{"formula": "monoclinic As2TeS6", "sg": "C2/m", "case": "(010) surface", "xc": "r2SCAN+D4", "work function [eV]": 5.30}
{"formula": "Zr3Ir2PdAl3", "case": "(10-10) film, about 12 Å thick (on the ordered crystal's own axes), with Ta for the outermost Zr", "xc": "LDA", "work function [eV]": 4.42}
{"formula": "WFe2 Laves phase", "case": "(11-20) surface", "xc": "r²SCAN", "work function [eV]": 4.24}
{"formula": "tetragonal Fe5B3", "sg": "I4/mcm", "case": "(001) surface, terminated by a half layer of B over 2 Fe", "xc": "r²SCAN", "work function [eV]": 4.87}
{"formula": "rhombohedral Cr3N2", "sg": "R-3c", "case": "(11-26) surface", "xc": "r²SCAN", "work function [eV]": 4.00}
{"formula": "hexagonal Zr3RhPd2Al3", "sg": "P-62m", "case": "(10-10) surface, 18.5 Å film", "xc": "r²SCAN", "work function [eV]": 3.71}
{"formula": "orthorhombic La3Y2Mg3", "sg": "Immm", "case": "(001) surface, terminated by Mg over La", "xc": "r²SCAN", "work function [eV]": 3.31}
{"formula": "monoclinic CoPtSe4", "sg": "P2/m", "case": "nanosheet, 3 layers", "xc": "r²SCAN", "work function [eV]": 5.73}
{"formula": "Hf5Si3", "sg": "P63/mcm", "case": "(10-11) surface, ending in half a plane of Hf over Si", "xc": "r²SCAN", "work function [eV]": 3.63}
{"formula": "cubic Ca19Ag8N7", "sg": "Fm-3m", "case": "(311) surface, terminated by 2 Ca (out of Ca7Ag) over Ag, N, Ca5Ag (out of Ca7Ag) and 2 N", "xc": "r²SCAN", "work function [eV]": 3.00}
{"formula": "cubic SrPtSi", "sg": "P213", "case": "(111) surface, terminated by Pt over 3 Si", "xc": "r²SCAN", "work function [eV]": 4.04}
{"formula": "tetragonal ScIn", "sg": "P4/mmm", "case": "(100) surface", "xc": "r²SCAN", "work function [eV]": 4.05}
{"formula": "cubic Sc3AlO", "sg": "Pm-3m", "case": "(100) surface, terminated by Sc2O over ScAl", "xc": "r²SCAN", "work function [eV]": 3.12}
{"formula": "tetragonal ZrNiGa2", "sg": "I4mm", "case": "(110) surface, terminated by a half layer of Ni2Ga4 over Zr", "xc": "r²SCAN", "work function [eV]": 4.57}
{"formula": "trigonal Ti4Al2CN", "sg": "P-3m1", "case": "(10-11) surface, terminated by Ti over C", "xc": "r²SCAN", "work function [eV]": 3.28}
{"formula": "cubic Lu2AgGa", "sg": "Fm-3m", "case": "(331) surface", "xc": "r²SCAN", "work function [eV]": 3.48}